{"compound": "BiGa2S4 (bismuth gallium sulfide)", "space_group": "#126", "system": "evaluated at temperature T = 600 K", "method": "r2SCAN meta-GGA", "median speed of heat-carrying phonons along the lowest-κ direction [km/s]": 1.5, "median phonon scattering time for heat-carrying modes in the direction of poorest heat conduction [ps]": 23}
{"compound": "TlPb2Cl5 (thallium lead chloride)", "space_group": "#14", "method": "r2SCAN+rVV10", "per-atom electron population of the occupied Cl(3p) states": 5.5, "mean energy of the filled chlorine 3p states measured from the valence band edge [eV]": -1.79}
{"compound": "MgRuIrO6", "space_group": "P-31c", "method": "r2SCAN meta-GGA", "logarithmic volume derivative of the magnetic moment": 1.65, "bulk modulus (K) [GPa]": 219}
{"compound": "Nd2S2Te", "space_group": "#164", "method": "r2SCAN+rVV10", "remark": "4f levels left out", "theoretical smallest direct gap [eV]": 2.27, "theoretical E_g (with SOC) [eV]": 1.76, "theoretical min. direct gap (incl. SOC) [eV]": 2.17}